Task: estimate the PET-OMat-S (machine-learned potential) result for ordered Sr0.75Ca1.25As (#5).
Answer: cell volume V (24 atoms) 718.6 Å³ and volume per atom 29.94 Å³

Q: What does r2SCAN give for CoNi2Si3 (Cmmm)?
A: The unit-cell volume (Z = 4) is 297.4 Å³.

Task: estimate the r2SCAN result for AsCaNa3Sb2Sr2 (#38).
Answer: conventional cell volume 529.1 Å³, number of formula units Z 2 and volume per atom 29.39 Å³

Q: What does WC give for Au2FO3 (#166)?
A: The unit cell volume (hexagonal axes) is 570.9 Å³, the number of formula units Z is 6 and the volume per atom is 15.86 Å³.

Task: estimate the MACE-MPA-0 (machine-learned potential) result for CaF6Pd (#148).
Answer: unit-cell volume (hexagonal axes, Z = 3) 391.5 Å³

Task: estimate the HSE06 result for ordered Ba0.6Sr0.4Cl2 (#166).
Answer: cell volume (hexagonal axes) 1406 Å³ and number of atoms in the cell 45

Task: estimate the r2SCAN result for BaTa3Zn5 (P6/mmm).
Answer: cell volume V (Z = 4) 756.0 Å³ and volume per atom 21.00 Å³

Q: What does mBEEF give for Zr3Cu2 (I4/mmm)?
A: The unit-cell volume is 182.7 Å³, the number of formula units Z is 2 and the volume per atom is 18.27 Å³.